Computed values

Task: estimate the r²SCAN result for Ga3InZn4Zr8 (No. 71) (-4.5% (010) biaxial strain).
Answer: d_max from Zr to its first coordination shell 3.040 Å and perpendicular strain ε_⊥ along the (010) normal 5.796 %